First-principles data

r2SCAN meta-GGA predicts that the (010) surface of Ca3PdGe3 [Cmcm] (remark: on (010), next to Ca and Ge) has a DFT-r2SCAN reaction barrier for H2 dissociation starting from the free molecule and clean surface of 0.053 eV, a ΔE‡_diss(H2*, r²SCAN) of 0.11 eV, a transition-state energy ETS for dissociative adsorption of H2 (r²SCAN) of 0.05 eV and an energy of dissociatively adsorbed H2 with adjacent fragments, using the r²SCAN functional of -0.37 eV. r2SCAN meta-GGA predicts that the (11-22) facet of hexagonal Zr5Sb3N [P63/mcm, hexagonal] (remark: on (11−22), with the saddle 0.28 eV below the gas) has a DFT-r2SCAN reaction barrier for H2 dissociation starting from the free molecule and clean surface of 0 eV.